DFT results

Crystal & Space group & Case & Functional & Remark & Result \\
\hline
V₃Mo₅ & P4/mmm & at 8 GPa & DFT (PBEsol) & - & min. optical phonon freq. at Γ (imag. as negative) 73.54 cm⁻¹ \\
Ta₃AlC₂ MAX phase & - & at 16 GPa & DFT (PBEsol) & - & min. optical phonon freq. at Γ (imag. as negative) 55.60 cm⁻¹ \\
Ta₅Si & R3̄m & - & DFT (r2SCAN) & doubtful: the cells may differ in a second way, such as a distortion that only some of them made, so their differences needn't come from the stated change & min. optical phonon freq. at Γ (imag. as negative) -61.47 cm⁻¹ \\
CsOsF₆ & R3̄ & uniaxial strain ∥ [11̄00]: -3% & hybrid DFT (HSE06) & - & min. optical phonon freq. at Γ (imag. as negative) 38.40 cm⁻¹ \\
PbO & P6₃/mmc & lattice fixed to that of BaO & DFT-LDA & - & min. optical phonon freq. at Γ (imag. as negative) -208.2 cm⁻¹ \\
CdGa₂O₄ & P4̄2m & under biaxial strain of +2.4% in the (001) plane, other dimensions fixed & DFT (PBEsol) & - & min. optical phonon freq. at Γ (imag. as negative) 89.69 cm⁻¹; mean high-frequency relative permittivity 4.077; n_avg (long-wavelength limit, mean over directions) 2.019 \\
NbW₂S₄Te₂ & Cm & at 1.5 GPa & rVV10 & - & min. optical phonon freq. at Γ (imag. as negative) 76.41 cm⁻¹ \\
Y₃RhPd₂Sn₃ & P6̄2m & - & DFT (PBEsol) & - & min. optical phonon freq. at Γ (imag. as negative) 99.11 cm⁻¹ \\
Cd₃Hg₂Se₄Te & R3m & - & DFT (PBEsol) & - & min. optical phonon freq. at Γ (imag. as negative) 18.59 cm⁻¹ \\
Ir₂Pt & Immm & - & DFT (r2SCAN) & - & min. optical phonon freq. at Γ (imag. as negative) 108.1 cm⁻¹; electron-phonon coupling constant λ 0.484; 300 K electron mean free path 5.567 nm \\
TiAu5 & Cmmm & at 10 GPa & DFT (r2SCAN) & - & min. optical phonon freq. at Γ (imag. as negative) 63.11 cm⁻¹ \\
Ti₂Mo₂S₅Se₃ & P3m1 & - & r2SCAN+D3(BJ) & - & min. optical phonon freq. at Γ (imag. as negative) 16.96 cm⁻¹ \\
Hf₂N₂Se & P6₃/mmc & - & PET-OMAD-S (machine-learned potential) & - & min. optical phonon freq. at Γ (imag. as negative) 52.82 cm⁻¹; orientation-averaged phonon thermal conductivity at room temperature 18.52 W/m-K; κ_L perpendicular to c at room temperature 23.45 W/m-K; phonon thermal conductivity along the c-axis at room temperature 8.662 W/m-K; directionally averaged lattice thermal conductivity at room temperature without isotope scattering 20.58 W/m-K \\
YPdAlSi2 & I-4m2 & - & SevenNet-0 (machine-learned potential) & - & min. optical phonon freq. at Γ (imag. as negative) -60.10 cm⁻¹ \\
Tl₂Se & P3̄m1 & - & optB86b-vdW & - & min. optical phonon freq. at Γ (imag. as negative) 54.32 cm⁻¹ \\
HfAgCu₄ & F4̄3m & - & hybrid DFT (HSE06) & - & min. optical phonon freq. at Γ (imag. as negative) 106.5 cm⁻¹ \\